{"formula": "α-Si3N4", "xc": "non-SCC DFTB (tight binding)", "unit-cell volume [Å³]": 291.0, "number of atoms in the cell": 28}
{"formula": "NiLi2Br5", "sg": "#8", "xc": "PET-OMat-S (machine-learned potential)", "unit-cell volume (Z = 2) [Å³]": 425.4}
{"formula": "RhAg2Ga", "sg": "P4/mmm", "xc": "r2SCAN", "unit-cell volume (4 atoms) [Å³]": 62.12}
{"formula": "Ge2N2O", "sg": "#36", "xc": "PET-OMat-S (machine-learned potential)", "unit-cell volume (Z = 4) [Å³]": 285.9, "volume per atom [Å³]": 14.29}
{"formula": "spinel Ti2LiO4", "xc": "r2SCAN+U", "unit-cell volume [Å³]": 600.3, "number of atoms in the cell": 56}
{"formula": "Mg2Pt2W3MoS16", "sg": "Cmm2", "xc": "r2SCAN+rVV10", "unit-cell volume [Å³]": 1281, "number of atoms in the cell": 48}
{"formula": "bulk Janus 3R-MoSeS", "xc": "PET-MAD-S 1.6+D3(BJ) (machine-learned potential)", "unit-cell volume (hexagonal axes) [Å³]": 172.4, "number of atoms in the cell": 9}
{"formula": "Mo7NbN8", "sg": "#156", "xc": "SevenNet-l3i5 (machine-learned potential)", "unit-cell volume [Å³]": 166.5, "number of formula units Z": 1}
{"formula": "Hf6Rh7Al16", "sg": "Fm-3m", "xc": "r2SCAN", "unit-cell volume [Å³]": 1824, "number of atoms in the cell": 116}
{"formula": "HfIr5Cd4", "sg": "P4/mmm", "xc": "PET-OMat-S (machine-learned potential)", "unit-cell volume [Å³]": 171.7, "number of formula units Z": 1}
{"formula": "La4SeS3", "sg": "#221", "xc": "PET-OMat-S (machine-learned potential)", "unit-cell volume [Å³]": 209.3, "number of atoms in the cell": 8}
{"formula": "ZnAg2Sb", "sg": "#129", "xc": "r2SCAN+rVV10", "unit-cell volume [Å³]": 148.2, "number of atoms in the cell": 8}
{"formula": "CdAg2SiSe2Te2", "sg": "#7", "xc": "HSE06", "unit-cell volume (Z = 2) [Å³]": 458.7, "volume per atom [Å³]": 28.67}
{"formula": "CsHf3Sn2Bi3", "sg": "P6/mmm", "xc": "r2SCAN+rVV10", "unit-cell volume [Å³]": 543.4, "number of formula units Z": 2}
{"formula": "Ag3VS4", "sg": "P-43m", "xc": "r2SCAN+rVV10", "unit-cell volume (8 atoms) [Å³]": 207.7}
{"formula": "Al3In2N5", "sg": "#119", "xc": "PET-OMat-S+D3(BJ) (machine-learned potential)", "unit-cell volume [Å³]": 246.8, "number of formula units Z": 2, "volume per atom [Å³]": 12.34}
{"formula": "Mo3NbS8", "sg": "#160", "xc": "HSE06+D3(BJ)", "unit-cell volume (hexagonal axes) [Å³]": 598.7, "number of atoms in the cell": 36}
{"formula": "ZnHgS2O8", "sg": "#6", "xc": "PW91", "unit-cell volume [Å³]": 147.0, "number of formula units Z": 1}
{"formula": "ZnSnAs2", "sg": "R3m", "xc": "HISS+SOC", "unit-cell volume (hexagonal axes, 12 atoms) [Å³]": 300.5}
{"formula": "ScZr4Tl", "sg": "Cmmm", "xc": "r2SCAN", "unit-cell volume [Å³]": 276.9, "number of formula units Z": 2}
{"formula": "CsSc3Te5", "sg": "C2/m", "xc": "r2SCAN+rVV10", "unit-cell volume (36 atoms) [Å³]": 1180, "volume per atom [Å³]": 32.79}
{"formula": "K2TlAgH4", "sg": "Imm2", "xc": "PET-MAD-S 1.6 (machine-learned potential)", "unit-cell volume (Z = 2) [Å³]": 288.4}
{"formula": "Mg2AgAu3", "sg": "C2/m", "xc": "r2SCAN", "unit-cell volume (24 atoms) [Å³]": 422.6, "volume per atom [Å³]": 17.61}
{"formula": "GaInCu2S4", "sg": "#121", "xc": "r2SCAN", "unit-cell volume [Å³]": 317.3, "number of atoms in the cell": 16}
{"formula": "Li2Ag5Cd5", "sg": "C2/m", "xc": "r2SCAN", "unit-cell volume [Å³]": 436.1, "number of formula units Z": 2, "volume per atom [Å³]": 18.17}
{"formula": "GaAuLaCa", "sg": "#216", "xc": "PBEsol", "unit-cell volume (16 atoms) [Å³]": 393.5}
{"formula": "Zr3SSe5", "sg": "#8", "xc": "r2SCAN+D3(BJ)", "unit-cell volume [Å³]": 452.0, "number of formula units Z": 2}
{"formula": "antifluorite PtK2Cl6", "sg": "#225", "xc": "PET-OMat-S (machine-learned potential)", "unit-cell volume (36 atoms) [Å³]": 1003}
{"formula": "B1 RbCl", "xc": "PBE", "unit-cell volume (Z = 4) [Å³]": 301.1}
{"formula": "Cu2PtMg", "sg": "#123", "xc": "PET-OMat-S (machine-learned potential)", "unit-cell volume (Z = 1) [Å³]": 55.82, "volume per atom [Å³]": 13.95}
{"formula": "MgRuO4", "sg": "I41/amd", "xc": "PBEsol", "unit-cell volume [Å³]": 291.1, "number of formula units Z": 4}
{"formula": "CoFe3", "sg": "#51", "xc": "PET-OMat-S (machine-learned potential)", "unit-cell volume (Z = 2) [Å³]": 92.00, "volume per atom [Å³]": 11.50}